Q: What does r2SCAN+rVV10 give for Nd2(C3H2O6)3·6H2O (space group R32)?
A: The shear modulus is 14.8 GPa, the Young's modulus is 39.5 GPa, the Poisson's ratio is 0.33, the D_calc is 2.37 g cm⁻³, the bulk modulus −V(∂P/∂V) is 38.2 GPa and the universal anisotropy index A^U is 2.1.